Simulation summary

PtCu3 (Pm-3m, No. 221)
functional: DFT (PBEsol)
unit-cell volume (Z = 1): 49.13 Å³

diiridium trioxide (Ir2O3) (R-3c, No. 167)
functional: MACE-MPA-0 (machine-learned potential)
unit-cell volume (hexagonal axes): 345.4 Å³
number of atoms in the cell: 30